geikielite (TiMgO₃) was studied in LDA, where its cell volume (hexagonal axes) equals 299.9 Å³ and its number of formula units Z equals 6. KRaTeF (P4/nmm) was studied in HSE06, where its cell volume equals 262.5 Å³ and its number of atoms in the cell equals 8. Ni₂LaSi₂ (I4/mmm) was studied in r2SCAN, where its cell volume equals 162.8 Å³ and its number of formula units Z equals 2. K3Mn2Sn2 (P6/mmm) was studied in r2SCAN, where its cell volume equals 720.4 Å³ and its number of formula units Z equals 2. TaAgRb₂Te₄ (Fddd) was studied in r²SCAN+rVV10, where its cell volume (64 atoms) equals 2399 Å³. Within r²SCAN+U, Cr₂Al₇Y₂Ca₄SiO₂₄ (P1) is found to have a cell volume of 870.4 Å³ and a number of formula units Z of 2. Nb₃HfC₂P₂ (P3m1) was studied in HSE12s+SOC, where its cell volume equals 109.6 Å³ and its number of formula units Z equals 1. PuYbLi₂F₈ (I-4) was studied in r2SCAN, where its cell volume (24 atoms) equals 296.9 Å³. InCu₂Lu₂ (P4/mbm) was studied in PBEsol, where its cell volume equals 192.2 Å³ and its number of formula units Z equals 2. Ru₁₀CrV (P1) was studied in SOGGA, where its cell volume equals 156.4 Å³ and its number of formula units Z equals 1. Ag₃AuRu₂S₆O₂₄ (P-1) was studied in r2SCAN, where its cell volume (36 atoms) equals 469.1 Å³. B2 RbH was studied in r2SCAN, where its cell volume (2 atoms) equals 45.50 Å³. HgCd₂STe₂ (Cm) was studied in r2SCAN, where its cell volume equals 381.0 Å³ and its number of atoms in the cell equals 12. rock-salt AgCl was studied in rev-vdW-DF2, where its cell volume (8 atoms) equals 169.3 Å³. Within PBEsol, ScHfN2 (R-3m) is found to have a cell volume (hexagonal axes, Z = 3) of 135.0 Å³ and a volume per atom of 11.25 Å³. 6H-ZnS was studied in r2SCAN, where its cell volume equals 234.7 Å³ and its number of atoms in the cell equals 12.